DFT results

Calculations on CsGe8H (space group P2/m) with HSE06 yield a birefringence at 193 nm from the HSE06 band structure of 0.266 and a HSE06 refractive index at 193 nm of 1.17.
With HSE06, we obtain for Li3VSe4 (space group P-43m) a birefringence at 193 nm from the HSE06 band structure of 0.000 and a HSE06 refractive index at 193 nm of 0.99.